First-principles data

| Compound | Symmetry | Functional | Result |
|---|---|---|---|
| W3AlN4 | Fmm2 | GGA-PBEsol | unit cell volume (Z = 8) 626.1 Å³; volume per atom 9.783 Å³ |
| full-Heusler ZrCo2Ga | Fm-3m | GGA-PBEsol | volume of the conventional unit cell 213.5 Å³; number of formula units Z 4 |
| AgTl2AlF6 | Fm-3m | PET-MAD-S 1.6 (machine-learned potential) | volume of the conventional unit cell 607.8 Å³; number of atoms in the cell 40 |
| Li2Ni2Si | R-3m | r²SCAN | unit cell volume (hexagonal axes) 168.0 Å³; number of atoms in the cell 15 |
| LaAgO2 | R-3m | GGA-PBEsol | cell volume (hexagonal axes) 226.9 Å³; number of atoms in the cell 12 |
| HoPd4Au3 | Pmmm | vdW-DF3-opt2 | conventional cell volume (Z = 1) 134.3 Å³ |
| aluminium orthovanadate | Cmcm | r²SCAN+U | conventional cell volume 258.2 Å³; number of formula units Z 4 |
| RbGaPo2 | I4/mcm | r²SCAN+rVV10 | conventional cell volume 573.3 Å³; number of atoms in the cell 16 |
| Hf2NbN3 | P-3m1 | r²SCAN | cell volume (Z = 1) 67.98 Å³ |
| LaRu3Si2 | P6/mmm | GGA-PBEsol | cell volume (Z = 1) 98.00 Å³; volume per atom 16.33 Å³ |
| BNT | Pmm2 | r²SCAN | unit cell volume 124.4 Å³; number of atoms in the cell 10 |
| HfCu5Au4 | C2/m | SevenNet-0 (machine-learned potential) | volume of the conventional unit cell 307.8 Å³; number of atoms in the cell 20 |
| Mn2Al | I4/mmm | r²SCAN | unit cell volume (Z = 2) 81.06 Å³ |
| V13O16 | C2 | r²SCAN | conventional cell volume 589.9 Å³; number of atoms in the cell 58 |
| Mg3IrO6 | R-3 | r²SCAN | conventional cell volume (hexagonal axes) 649.2 Å³; number of atoms in the cell 60 |
| RuCoNiSi6 | I4mm | r²SCAN | conventional cell volume (18 atoms) 240.4 Å³; volume per atom 13.36 Å³ |
| Y2ThS4 | P4/mmm | r²SCAN | conventional cell volume (7 atoms) 171.6 Å³; volume per atom 24.52 Å³ |
| IrCo3Ni2 | P3m1 | GGA-PBEsol | volume of the conventional unit cell (Z = 1) 67.86 Å³; volume per atom 11.31 Å³ |
| In2AgSn2 | P3m1 | BLYP | unit cell volume (Z = 1) 153.8 Å³ |
| ordered CaSe0.5S0.5 | R-3m | MACE-MPA-0 (machine-learned potential) | unit-cell volume (hexagonal axes) 300.0 Å³; number of atoms in the cell 12; volume per atom 25.00 Å³ |
| Hf3TiMo2C4N2 | C2 | r²SCAN | conventional cell volume 268.7 Å³; number of formula units Z 2 |
| PbSnS2 | Pmm2 | r²SCAN | unit cell volume 104.3 Å³; number of atoms in the cell 4; volume per atom 26.07 Å³ |
| YZrGe | P4/nmm | MACE-MPA-0 (machine-learned potential) | cell volume (6 atoms) 139.0 Å³; volume per atom 23.17 Å³ |
| RbK2InBi2 | Ibam | r²SCAN+rVV10 | volume of the conventional unit cell 1037 Å³; number of atoms in the cell 24; volume per atom 43.20 Å³ |